Simulation summary

Calculations on C7H5Br2NO2 (P-1) with r2SCAN+rVV10 yield an E_above_hull of 372 meV/atom, an E_coh of 4.78 eV per atom and a crystal density of 2.44 g/cm³.

Calculations on monoclinic AlNbO4 (C2/m) with r2SCAN meta-GGA yield an E_above_hull of 0.0 meV/atom, an E_coh of 6.66 eV per atom and a crystal density of 4.33 g/cm³.

With r2SCAN+U, we obtain for Ag1 Cu1 F6 K2 (Fm-3m) an E_above_hull of 19 meV/atom and a crystal density of 4.13 g/cm³.

Calculations on C3H9IN6O (P-1) with r2SCAN+rVV10 yield an E_above_hull of 26 meV/atom, an E_coh of 4.25 eV per atom, a crystal density of 2.17 g/cm³ and a formation enthalpy with spin-orbit coupling of -0.386 eV per atom.

With r2SCAN meta-GGA, we obtain for Bi2 Fe1 Ni1 Ti2 (I-42d) an E_above_hull of 46 meV/atom, an E_coh of 4.08 eV per atom, a crystal density of 9.43 g/cm³ and a formation enthalpy with spin-orbit coupling of -0.161 eV per atom.

Calculations on Ge2 N3 Rb1 (Cmc2_1) with r2SCAN meta-GGA yield an E_above_hull of 7 meV/atom, an E_coh of 4.00 eV per atom and a crystal density of 5.63 g/cm³.

Calculations on Ag2 Bi2 K3 Rb1 (Pm) with r2SCAN+rVV10 yield an E_above_hull of 1 meV/atom, an E_coh of 2.27 eV per atom, a crystal density of 4.87 g/cm³ and a formation enthalpy with spin-orbit coupling of -0.381 eV per atom.

Calculations on MnPtS4 (C2/m) with r2SCAN+rVV10 yield an E_above_hull of 28 meV/atom, an E_coh of 4.24 eV per atom, a crystal density of 5.56 g/cm³ and a formation enthalpy with spin-orbit coupling of -0.596 eV per atom.